Calculations on Sn4SbTe3 [I4/mmm, No. 139] with r2SCAN+rVV10 yield a total spin moment of 0.00 μB/formula unit. Calculations on SrUPt2 [Pmmn, No. 59] with DFT (r2SCAN) yield a total spin moment of 0.00 μB/formula unit. With DFT (r2SCAN), we obtain for Ta3MoNi2B4 [Cm, No. 8] a total spin moment of 0.00 μB/formula unit. With DFT (r2SCAN), we obtain for LiSbN2 [I-42d, No. 122] a total spin moment of 0.00 μB/formula unit. Calculations on Tl2I3Br [Cmcm, No. 63] with r2SCAN+rVV10 yield a total spin moment of 0.00 μB/formula unit. With HSE06+D3(BJ), we obtain for Ce2GeBr2 [P-3m1, No. 164] (remark: another spin order may be lower) a total spin moment of 2.0 μB/formula unit. With DFT (r2SCAN), we obtain for SrAlRuO6 [P312] a total spin moment of 0.00 μB/formula unit. Calculations on Zr2VI6 [R-3m] with r2SCAN+rVV10 yield a total spin moment of 0.00 μB/formula unit.